Calculated properties

At the r²SCAN level, BiNbTi2 [P4/mmm, No. 123] shows a density of states at the Fermi level of 0.74 per eV per atom.
At the r²SCAN level, FeMnNpU [F-43m, No. 216] shows a density of states at the Fermi level of 1.08 per eV per atom.